Calculated properties

| Formula | Symmetry | System | Method | Remark | Result |
|---|---|---|---|---|---|
| half-Heusler NiZrSi | - | - | r2SCANh | - | calculated bandgap energy 1.27 eV |
| tetragonal WB(001)/cubic TaN(100) | - | - | r2SCAN+rVV10 | - | interface separation energy 4.46 J/m^2; d_min (film–substrate) 2.38 Å; Φ(WB) − Φ(TaN) 1.55 eV |
| ordered AlTe0.75S0.25 | Cm | - | PET-MAD-S 1.6+D3(BJ) (machine-learned potential) | - | heat of formation -0.55 eV/atom |
| C24H20O4PRe | I-4 | - | r2SCAN+rVV10 | - | elastic modulus c11 26.4 GPa; elastic modulus c12 5.0 GPa; elastic modulus c13 13.4 GPa; elastic modulus c33 13.4 GPa; elastic modulus c44 7.6 GPa; elastic modulus c66 2.9 GPa |
| Zr5Te4 | I4/m | - | r²SCAN | - | ωp 2.5 eV; Fermi-surface rms of the electron group velocity 0.30 ×10⁶ m/s; spin-summed density of states at the Fermi energy 0.67 per eV per atom; λ 0.43; λtr 0.45; median phonon energy weighted by α_tr²F(ω)/ω 15 meV |
| ZnMg2O3 | Cmc2_1 | - | r²SCAN | - | maximum phonon frequency 692 cm-1; highest Γ-point LO phonon wavenumber 692 cm-1; arithmetic mean of the phonon frequencies 377 cm-1; first-moment Debye temperature 723 K; largest gap in the phonon spectrum 9 cm-1; vibrational zero-point energy 70.1 meV/atom |
| CrKP2O5S2 | C2 | - | r²SCAN | - | E_above_hull 43 meV/atom; cohesive energy per atom 4.78 eV/atom; density ρ 2.41 g/cm^3 |
| AlCr8Ta2Hf | P3m1 | neutral chromium-site vacancy (site 1 of 4), 36-atom host supercell, chemical potentials taken from the elemental phases | PET-OMat-S (machine-learned potential) | - | formation energy 2.93 eV |
| glassy aluminum zinc hafnium oxide (Al0.44Zn0.3Hf0.26O1.48) | - | - | r2SCAN+rVV10 | a learned potential made the glass | density ρ 5.832 g/cm^3; Young's modulus (Y) 139.589 GPa; average cation coordination 4.902; mean bond length ⟨d⟩ 1.948 Å; per-atom formation energy -2.975 eV/atom |
| Mg30MnVO32 | P4/mmm | - | r2SCAN+U | - | electron effective mass 0.37 m_0 |
| ZnLi3Fe8Ge4 | I4/mmm | - | HSE06 | doubtful: the cell isn't fully relaxed | calculated bandgap energy 0.00 eV |
| Cu6BiO8 | Fm-3m | - | HSE06 | - | max abs(m) in Cu atomic spheres 0.71 Bohr magnetons; max abs(m) in O atomic spheres 0.16 Bohr magnetons; max abs(m) in Bi atomic spheres 0.14 Bohr magnetons |
| CuNa4KO2Se | P4/mmm | uniaxially strained by -3% along [001] | HSEsol | - | calculated direct band gap 2.977 eV |
| PdP2S6 | C2 | - | r2SCAN+rVV10 | - | volume 20.8 Å³/atom |
| Tl5Ba6 | Immm | - | r²SCAN | - | calculated SOC-corrected band gap 0.00 eV |
| InScSi2O7 | Imma | (001) biaxial strain, ε∥ = -3%, ε⊥ = 0 | r²SCAN | doubtful | hole effective mass mh* harmonically averaged over directions 1.110 m_0 |